Simulation summary

Task: estimate the r2SCAN result for tetragonal ZnNi7As2 (I4/mmm, No. 139).
Answer: mean Bader basin volume V_Bader of Ni 11.7 Å³, mean Bader basin volume V_Bader of Zn 10.8 Å³ and mean Bader basin volume V_Bader of As 15.1 Å³

Task: estimate the r2SCAN+rVV10 result for tetragonal CuAg2AsSe4 (I-4, No. 82).
Answer: mean Bader basin volume V_Bader of Ag 22.9 Å³, mean Bader basin volume V_Bader of Cu 14.8 Å³, mean Bader basin volume V_Bader of As 18.9 Å³ and mean Bader basin volume V_Bader of Se 27.9 Å³

Q: What does r2SCAN+rVV10 give for gamma-gallium monoselenide (R3m, No. 160)?
A: The mean Bader basin volume V_Bader of Ga is 17.2 Å³ and the mean Bader basin volume V_Bader of Se is 31.8 Å³.

Q: What does r2SCAN+rVV10 give for monoclinic VTa2S6 (C2/m, No. 12)?
A: The mean Bader basin volume V_Bader of Ta is 11.8 Å³, the mean Bader basin volume V_Bader of V is 9.6 Å³ and the mean Bader basin volume V_Bader of S is 24.5 Å³.

Q: What does r2SCAN give for LiC6 (P6/mmm)?
A: The mean Bader basin volume V_Bader of Li is 3.2 Å³ and the mean Bader basin volume V_Bader of C is 9.3 Å³.

Q: What does r2SCAN give for Zr8FeRh3 (C222)?
A: The mean Bader basin volume V_Bader of Zr is 18.3 Å³, the mean Bader basin volume V_Bader of Fe is 20.1 Å³ and the mean Bader basin volume V_Bader of Rh is 23.4 Å³.

Q: What does r2SCAN+rVV10 give for orthorhombic Tl3At2Br (Immm, No. 71)?
A: The mean Bader basin volume V_Bader of Tl is 33.9 Å³, the mean Bader basin volume V_Bader of At is 52.9 Å³ and the mean Bader basin volume V_Bader of Br is 40.0 Å³.

Task: estimate the r2SCAN result for orthorhombic Ga4PdBa (Pmma, No. 51).
Answer: mean Bader basin volume V_Bader of Ba 27.9 Å³, mean Bader basin volume V_Bader of Pd 20.6 Å³ and mean Bader basin volume V_Bader of Ga 20.4 Å³

Q: What does r2SCAN+rVV10 give for tetragonal BaLiTe2 (P4/nmm, No. 129)?
A: The mean Bader basin volume V_Bader of Li is 4.0 Å³, the mean Bader basin volume V_Bader of Ba is 28.6 Å³ and the mean Bader basin volume V_Bader of Te is 46.4 Å³.

Task: estimate the r2SCAN result for hexagonal InCuTi4C2 (P-6m2, No. 187).
Answer: mean Bader basin volume V_Bader of Ti 10.0 Å³, mean Bader basin volume V_Bader of Cu 20.1 Å³, mean Bader basin volume V_Bader of In 25.2 Å³ and mean Bader basin volume V_Bader of C 13.3 Å³

Task: estimate the r2SCAN result for ScTa4S8 (P63/mmc).
Answer: mean Bader basin volume V_Bader of Sc 10.3 Å³, mean Bader basin volume V_Bader of Ta 13.2 Å³ and mean Bader basin volume V_Bader of S 23.3 Å³

Task: estimate the r2SCAN result for Mg8Pt6Sb (R-3).
Answer: mean Bader basin volume V_Bader of Mg 6.3 Å³, mean Bader basin volume V_Bader of Pt 34.5 Å³ and mean Bader basin volume V_Bader of Sb 21.9 Å³

Task: estimate the r2SCAN result for Zr3NbZn2 (Cmmm).
Answer: mean Bader basin volume V_Bader of Zr 17.1 Å³, mean Bader basin volume V_Bader of Nb 22.9 Å³ and mean Bader basin volume V_Bader of Zn 20.3 Å³

Q: What does r2SCAN+rVV10 give for monoclinic La6SiAs2S3 (C2/m, No. 12)?
A: The mean Bader basin volume V_Bader of La is 23.0 Å³, the mean Bader basin volume V_Bader of Si is 34.8 Å³, the mean Bader basin volume V_Bader of As is 34.2 Å³ and the mean Bader basin volume V_Bader of S is 30.0 Å³.

Task: estimate the r2SCAN result for orthorhombic Cu4Nb3Si4 (Immm, No. 71).
Answer: mean Bader basin volume V_Bader of Nb 14.4 Å³, mean Bader basin volume V_Bader of Cu 12.3 Å³ and mean Bader basin volume V_Bader of Si 14.6 Å³

Q: What does r2SCAN give for orthorhombic Cm2WN4 (Fddd, No. 70)?
A: The average Bader volume of Cm is 18.5 Å³, the mean Bader basin volume V_Bader of W is 12.2 Å³ and the mean Bader basin volume V_Bader of N is 15.2 Å³.

Task: estimate the r2SCAN result for Hf5Zr5Sb6 (Amm2).
Answer: mean Bader basin volume V_Bader of Hf 17.0 Å³, mean Bader basin volume V_Bader of Zr 18.9 Å³ and mean Bader basin volume V_Bader of Sb 29.1 Å³

Q: What does r2SCAN give for SrNbO3 (Cmcm)?
A: The mean Bader basin volume V_Bader of Sr is 16.9 Å³, the mean Bader basin volume V_Bader of Nb is 9.9 Å³ and the mean Bader basin volume V_Bader of O is 13.8 Å³.

Q: What does r2SCAN+rVV10 give for tetragonal Ba5SbP2 (I4/mcm, No. 140)?
A: The mean Bader basin volume V_Bader of Ba is 31.8 Å³, the mean Bader basin volume V_Bader of Sb is 60.9 Å³ and the mean Bader basin volume V_Bader of P is 38.5 Å³.

Task: estimate the r2SCAN result for Li2TlGaO4 (I-42m).
Answer: mean Bader basin volume V_Bader of Li 3.0 Å³, mean Bader basin volume V_Bader of Tl 18.8 Å³, mean Bader basin volume V_Bader of Ga 8.9 Å³ and mean Bader basin volume V_Bader of O 15.4 Å³

Q: What does r2SCAN give for tetragonal IrRuLa2P2O2 (P-4m2, No. 115)?
A: The mean Bader basin volume V_Bader of La is 19.2 Å³, the mean Bader basin volume V_Bader of Ru is 16.7 Å³, the mean Bader basin volume V_Bader of Ir is 19.5 Å³, the mean Bader basin volume V_Bader of P is 19.0 Å³ and the mean Bader basin volume V_Bader of O is 13.2 Å³.

Q: What does r2SCAN give for trigonal PtRbCsF6 (P-31c, No. 163)?
A: The mean Bader basin volume V_Bader of Cs is 37.8 Å³, the mean Bader basin volume V_Bader of Rb is 28.0 Å³, the mean Bader basin volume V_Bader of Pt is 12.4 Å³ and the mean Bader basin volume V_Bader of F is 17.3 Å³.

Task: estimate the r2SCAN result for Ir6ZnGa5 (Immm).
Answer: mean Bader basin volume V_Bader of Ir 17.9 Å³, mean Bader basin volume V_Bader of Zn 9.5 Å³ and mean Bader basin volume V_Bader of Ga 9.6 Å³

Q: What does r2SCAN give for tetragonal AuNbTi2C (P4/mmm, No. 123)?
A: The mean Bader basin volume V_Bader of Ti is 10.1 Å³, the mean Bader basin volume V_Bader of Nb is 14.2 Å³, the mean Bader basin volume V_Bader of Au is 27.7 Å³ and the mean Bader basin volume V_Bader of C is 12.4 Å³.